Computed values

crystalline AlOs on amorphous HfO2 with 2 O/nm² between them by r²SCAN with HSE06 band edges (remark: a learned potential made the glass; doubtful) -> Schottky barrier Φ_p 3.656 eV
crystalline NbWC2/amorphous ZrO2, interfacial oxygen 2 nm⁻² by r²SCAN with HSE06 band edges (remark: a learned potential made the glass; doubtful) -> Schottky barrier Φ_p 3.028 eV
amorphous Nb0.9Zr0.1O2.45–4H-SiC interface by r²SCAN with hybrid band edges (remark: a learned potential made the glass) -> valence band discontinuity (barrier for holes) 2.399 eV
AuZn/amorphous ZrO2 by r²SCAN with HSE06 band edges (remark: a learned potential made the glass; doubtful) -> Schottky barrier Φ_p 3.873 eV
crystalline Ru3Zn/amorphous HfO2 by r²SCAN with HSE06 band edges (remark: a learned potential made the glass; doubtful) -> Schottky barrier Φ_p 3.421 eV
Y3Ru on amorphous HfO2 by r²SCAN with HSE06 band edges (remark: a learned potential made the glass; doubtful) -> Schottky barrier Φ_p 4.61 eV
crystalline Pt3Ag/amorphous ZrO2, interfacial oxygen 7 nm⁻² by r²SCAN with HSE06 band edges (remark: a learned potential made the glass; doubtful) -> Schottky barrier Φ_p 1.499 eV
amorphous B0.6Nd0.4O1.5–GaN interface by r²SCAN with hybrid band edges (remark: a learned potential made the glass; 4f levels left out) -> valence band discontinuity (barrier for holes) 0.879 eV
crystalline TiN/amorphous HfO2, interfacial oxygen 4.5 nm⁻² by r²SCAN with HSE06 band edges (remark: a learned potential made the glass; doubtful) -> Schottky barrier Φ_p 2.985 eV
W3Cu/amorphous SiO2 by r²SCAN with HSE06 band edges (remark: a learned potential made the glass; doubtful) -> Schottky barrier Φ_p 5.03 eV
amorphous La0.7P0.3O1.8–GaN interface by r²SCAN with hybrid band edges (remark: a learned potential made the glass) -> valence band discontinuity (barrier for holes) 0.483 eV
amorphous Al0.9Ga0.1O1.09N0.27–GaN interface by r²SCAN with hybrid band edges (remark: a learned potential made the glass) -> valence band discontinuity (barrier for holes) 0.648 eV
Nb3La/amorphous HfO2 by r²SCAN with HSE06 band edges (remark: a learned potential made the glass; doubtful) -> Schottky barrier Φ_p 4.493 eV
crystalline Nb on amorphous HfSiO4 with 2 O/nm² between them by r²SCAN with HSE06 band edges (remark: a learned potential made the glass; doubtful) -> Schottky barrier Φ_p 4.622 eV
largely disordered HfLa/amorphous ZrO2, interfacial oxygen 4.5 nm⁻² by r²SCAN with HSE06 band edges (remark: a learned potential made the glass; doubtful) -> Schottky barrier Φ_p 4.38 eV
amorphous HfO1.22N0.52–GaN interface by r²SCAN with hybrid band edges (remark: a learned potential made the glass) -> valence band discontinuity (barrier for holes) 0.183 eV
largely disordered CaRu/amorphous ZrO2, interfacial oxygen 4.5 nm⁻² by r²SCAN with HSE06 band edges (remark: a learned potential made the glass; doubtful) -> Schottky barrier Φ_p 4.292 eV